First-principles data

crystal, symmetry, system, theory, lattice thermal conductivity within one 100 nm grain (a) [W/(m K)], lattice thermal conductivity within one 100 nm grain (b) [W/(m K)], lattice thermal conductivity within one 100 nm grain (c) [W/(m K)]
rhombohedral bismuth indium selenide BiInSe₂, "R3m, No. 160", at 300 K, r2SCAN+rVV10, 0.97, 0.97, 0.40
monoclinic yttrium aluminum telluride YAlTe₂, "Pm, No. 6", at 600 K, r2SCAN+rVV10, 1.9, 1.8, 1.2
monoclinic copper aluminum telluride CuAl₅Te₈, "C2, No. 5", at 600 K, r2SCAN+rVV10, 1.7, 1.7, 1.7
Na3LiPb2O6, C2/m, at 300 K, r2SCAN meta-GGA, 2.0, 2.0, 1.4